First-principles data

Nb13CuO33 (C2/m), Nb_{Cu}; HSE06 (remark: By its imaginary polar vibration the perfect crystal would distort at 0 K, and these numbers are for the undistorted form); (4+/3+) charge transition level above the VBM 0.73 eV; (4+/3+) charge transition level below the CBM 1.24 eV; (3+/2+) charge transition level above the VBM 1.55 eV; (3+/2+) charge transition level below the CBM 0.43 eV